| formula | method | remark | result |
|---|---|---|---|
| monolayer BiOI in contact with HfTe$_2$ | r2SCAN+rVV10 with HSE06 band edges | this method failed a lab check: a barrier's change between two contacts, against spectra | Φ$_{Bp}$ 2.01 eV |
| MnSi on amorphous Al2O3 | r2SCAN with HSE06 band edges | a learned potential made the glass; doubtful | Φ$_{Bp}$ 3.89 eV |
| a-Ti$_{0.9}$Al$_{0.1}$O$_{1.95}$ gate dielectric on monolayer MoS$_2$ | r2SCAN with hybrid band edges | a learned potential made the glass; this method failed its lab check | hole barrier from MoS$_2$ into Ti$_{0.9}$Al$_{0.1}$O$_{1.95}$ 2.288 eV |
| a-Zn$_{0.9}$Zr$_{0.1}$O$_{1.1}$ gate dielectric on GaN | r2SCAN with hybrid band edges | a learned potential made the glass | hole barrier from GaN into Zn$_{0.9}$Zr$_{0.1}$O$_{1.1}$ 0.628 eV |
| interface between largely disordered TiTl and a-Al$_2$O$_3$, with 4.5 interfacial O atoms per nm² | r2SCAN with HSE06 band edges | a learned potential made the glass; doubtful | Φ$_{Bp}$ 4.286 eV |
| amorphous Ti0.8La0.2O1.9 on GaN | r2SCAN with hybrid band edges | a learned potential made the glass | hole barrier from GaN into Ti$_{0.8}$La$_{0.2}$O$_{1.9}$ 0.721 eV |
| interface between crystalline Ta$_3$HfN$_4$ and a-ZrO$_2$, with 7 interfacial O atoms per nm² | r2SCAN with HSE06 band edges | a learned potential made the glass; doubtful | Φ$_{Bp}$ 3.275 eV |
| interface between Ba$_3$Ti and a-Al$_2$O$_3$ | r2SCAN with HSE06 band edges | a learned potential made the glass; doubtful | Φ$_{Bp}$ 5.081 eV |
| interface between Zn$_3$Hf and a-HfO$_2$ | r2SCAN with HSE06 band edges | a learned potential made the glass; doubtful | Φ$_{Bp}$ 4.178 eV |
| interface between crystalline PtRu and a-HfO$_2$, with 7 interfacial O atoms per nm² | r2SCAN with HSE06 band edges | a learned potential made the glass; doubtful | Φ$_{Bp}$ 1.841 eV |
| interface between Ti$_3$Rh and a-ZrO$_2$ | r2SCAN with HSE06 band edges | a learned potential made the glass; doubtful | Φ$_{Bp}$ 4.147 eV |
| interface between Ru$_3$Mo and a-ZrO$_2$ | r2SCAN with HSE06 band edges | a learned potential made the glass; doubtful | Φ$_{Bp}$ 3.531 eV |
| interface between IrRu and a-Al$_2$O$_3$ | r2SCAN with HSE06 band edges | a learned potential made the glass; doubtful | Φ$_{Bp}$ 3.832 eV |
| interface between largely disordered Y$_3$Mg and a-ZrO$_2$ | r2SCAN with HSE06 band edges | a learned potential made the glass; doubtful | Φ$_{Bp}$ 4.398 eV |
| crystalline Ti3MoN4 on amorphous ZrO2 with 7 O/nm² between them | r2SCAN with HSE06 band edges | a learned potential made the glass; doubtful | Φ$_{Bp}$ 2.748 eV |
| interface between Ag$_3$Ti and a-HfO$_2$ | r2SCAN with HSE06 band edges | a learned potential made the glass; doubtful | Φ$_{Bp}$ 4.10 eV |
| interface between crystalline Nb$_3$Tl and a-Al$_2$O$_3$, with 4.5 interfacial O atoms per nm² | r2SCAN with HSE06 band edges | a learned potential made the glass; doubtful | Φ$_{Bp}$ 4.058 eV |
| interface between crystalline Pt$_3$Ta and a-Al$_2$O$_3$, with 7 interfacial O atoms per nm² | r2SCAN with HSE06 band edges | a learned potential made the glass; doubtful | Φ$_{Bp}$ 2.559 eV |
| interface between crystalline MoZrC$_2$ and a-HfO$_2$, with 2 interfacial O atoms per nm² | r2SCAN with HSE06 band edges | a learned potential made the glass; doubtful | Φ$_{Bp}$ 4.006 eV |
| a-B$_2$O$_3$ gate dielectric on monolayer WS$_2$ | r2SCAN with hybrid band edges | a learned potential made the glass; this method failed its lab check | hole barrier from WS$_2$ into B$_2$O$_3$ 4.646 eV |
| interface between Co$_3$Cr and a-Al$_2$O$_3$ | r2SCAN with HSE06 band edges | a learned potential made the glass; doubtful | Φ$_{Bp}$ 3.94 eV |
| interface between crystalline Ru and a-ZrO$_2$, with 2 interfacial O atoms per nm² | r2SCAN with HSE06 band edges | a learned potential made the glass; doubtful | Φ$_{Bp}$ 3.317 eV |
| interface between Pb and a-Al$_2$O$_3$ | r2SCAN with HSE06 band edges | a learned potential made the glass; doubtful | Φ$_{Bp}$ 4.211 eV |
| interface between crystalline Mo$_3$Ni and a-ZrO$_2$ | r2SCAN with HSE06 band edges | a learned potential made the glass; doubtful | Φ$_{Bp}$ 3.911 eV |
| CaNb on amorphous HfSiO4 | r2SCAN with HSE06 band edges | a learned potential made the glass; doubtful | Φ$_{Bp}$ 5.135 eV |
| a-Al$_2$Sn$_2$O$_7$ gate dielectric on GaN | r2SCAN with hybrid band edges | a learned potential made the glass | hole barrier from GaN into Al$_2$Sn$_2$O$_7$ 1.28 eV |
| a-Mg$_{0.6}$B$_{0.4}$O$_{1.2}$ gate dielectric on GaN | r2SCAN with hybrid band edges | a learned potential made the glass | hole barrier from GaN into Mg$_{0.6}$B$_{0.4}$O$_{1.2}$ 1.809 eV |
| interface between W and a-HfSiO$_4$ | r2SCAN with HSE06 band edges | a learned potential made the glass; doubtful | Φ$_{Bp}$ 4.49 eV |
| monolayer BiOI in contact with ZrTe$_2$ | r2SCAN+rVV10 with HSE06 band edges | this method failed a lab check: a barrier's change between two contacts, against spectra | Φ$_{Bp}$ 1.865 eV |
| crystalline TiN on amorphous Al2O3 with 7 O/nm² between them | r2SCAN with HSE06 band edges | a learned potential made the glass; doubtful | Φ$_{Bp}$ 2.732 eV |
| cubic PbTe(110) covered by cubic LaH$_2$(110), fit 2 | r2SCAN+rVV10 with HSE06 band edges | this method failed a lab check: a barrier's change between two metals on one substrate | Φ$_{Bp}$ 0.993 eV |
| interface between Pd$_3$Sr and a-HfO$_2$ | r2SCAN with HSE06 band edges | a learned potential made the glass; doubtful | Φ$_{Bp}$ 3.809 eV |